| formula | symmetry | functional | result |
|---|---|---|---|
| In$_{2}$Ag$_{8}$Sb | C2/m, No. 12 | PBEsol | unit-cell volume (22 atoms) 421.3 Å³ |
| RuWV$_{4}$ | P4/mmm, No. 123 | PBEsol | cell volume V 80.19 Å³; number of atoms in the cell 6 |